First-principles data

crystal & symmetry & functional & result \\
\hline
B2 AgCd & - & r2SCAN & unit-cell volume 37.42 Å³; number of atoms in the cell 2 \\
Mg$_2$MoCo$_5$B$_2$ & #127 & r2SCAN & cell volume V (Z = 2) 219.6 Å³ \\
Ca$_4$Zn$_4$As$_3$PH$_4$ & #8 & r2SCAN & unit-cell volume 562.1 Å³; number of atoms in the cell 32 \\
C$_{15}$H$_{20}$ClNO$_3$ & #2 & r²SCAN+rVV10 & cell volume V 674.4 Å³; number of atoms in the cell 80 \\
V2O2IBr3 & P1 & rVV10 & unit-cell volume (8 atoms) 181.7 Å³; volume per atom 22.71 Å³ \\
CaSrCrBiSe$_6$ & #216 & PBE & cell volume V 1139 Å³; number of formula units Z 4; volume per atom 28.48 Å³ \\
InGaNAs & #31 & PBEsol & unit cell volume (8 atoms) 148.6 Å³ \\
C15 LaRh2 & Fd-3m & r2SCAN & unit cell volume (Z = 8) 447.6 Å³ \\